{"compound": "C₁₆H₁₀CrO₆S", "space_group": "P2₁/m", "method": "r2SCAN+rVV10", "modulus of the sulfur nuclear quadrupole coupling e²Qq/h [MHz]": 29.5, "highest-frequency S NQR line [MHz]": 16.2}
{"compound": "ScNiCuSi2", "space_group": "I-4m2", "method": "r2SCAN meta-GGA", "ρλ along the worst axis [×10⁻¹⁶ Ω m²]": 14.5}
{"compound": "Sc₄In₂O₉", "space_group": "P3̄c1", "system": "H in an interstitial position, optimal growth conditions for forming the defect", "method": "r2SCAN with HSE06 band edges", "formation energy ΔEf with the Fermi level at the center of the bandgap [eV]": 0.86}
{"compound": "Y₂Cu₄Zn₃Al", "space_group": "P4̄m2", "method": "r2SCAN meta-GGA", "mean Bader effective charge QB of Y [e]": 1.74, "mean Bader effective charge QB of Cu [e]": -0.87, "mean Bader effective charge QB of Zn [e]": -0.37, "mean Bader effective charge QB of Al [e]": 1.13}
{"compound": "Ni₃RhSi₂", "space_group": "Pmc2₁", "method": "r2SCAN meta-GGA", "R(450 nm) [%]": 48, "R(550 nm) [%]": 47, "R(633 nm) [%]": 53, "R(650 nm) [%]": 53}
{"compound": "Na₃LaMn₃O₃(AsO₄)₃", "space_group": "P6₃/m", "method": "r2SCAN+U", "La 5d electron count per atom (filled states)": 1.1, "DOS-weighted average of E − E_VBM over occupied La 5d states [eV]": -4.19, "La 4f electron count per atom (filled states)": 0.2, "DOS-weighted average of E − E_VBM over occupied La 4f states [eV]": -3.14, "Mn 3d electron count per atom (filled states)": 4.9, "DOS-weighted average of E − E_VBM over occupied Mn 3d states [eV]": -3.59}
{"compound": "Ba₄NiTa₁₀O₃₀", "space_group": "C2", "method": "HSE06 hybrid DFT", "largest magnitude of the magnetisation integrated over one Ni-centred atomic sphere [Bohr magnetons]": 1.72}
{"compound": "Sc2AlSe", "space_group": "R3m", "method": "RPA@r2SCAN", "formation energy [eV atom⁻¹]": -0.95}
{"compound": "GaAl3P3As", "space_group": "Pm", "method": "HSE06 hybrid DFT", "calculated Eg (direct) [eV]": 2.180}
{"compound": "Ca₂Pd₂In₃", "space_group": "C2/m", "method": "r2SCAN meta-GGA", "second-order elastic constant C44 [GPa]": 50.1, "second-order elastic constant C55 [GPa]": 30.2, "second-order elastic constant C66 [GPa]": 24.5, "second-order elastic constant C15 [GPa]": 1.8, "second-order elastic constant C25 [GPa]": 0.3, "second-order elastic constant C35 [GPa]": 20.2}
{"compound": "Y₂IrPd", "space_group": "P4/mmm", "method": "r2SCAN meta-GGA", "formation energy [eV atom⁻¹]": -0.90}
{"compound": "monoclinic Mg₃P₂O₈(011) covered by rhombohedral Bi₄Se₃(0001)", "method": "r2SCAN+rVV10 with HSE06 band edges", "remark": "this method failed a lab check: a barrier's change between two metals on one substrate", "n-SBH [eV]": 2.77, "p-SBH [eV]": 4.48}
{"compound": "MgBe₃O₄", "space_group": "P4̄3m", "method": "r2SCAN meta-GGA", "formation energy [eV atom⁻¹]": -2.80}
{"compound": "CsAuGa₂S₄", "space_group": "P2/m", "method": "r2SCAN+rVV10", "shear modulus G [GPa]": 7, "E [GPa]": 18}
{"compound": "SrCaGe", "space_group": "Pnma", "system": "at 600 K", "method": "r2SCAN meta-GGA", "κph ∥ a [W/(m·K)]": 0.88, "lattice thermal conductivity κl in the b direction [W/(m·K)]": 0.97, "κph ∥ c [W/(m·K)]": 0.98}
{"compound": "LaCoRh", "space_group": "Imma", "method": "GGA-PBEsol", "remark": "not the ground state; without LO-TO splitting", "highest optical phonon frequency at Γ [1/cm]": 242}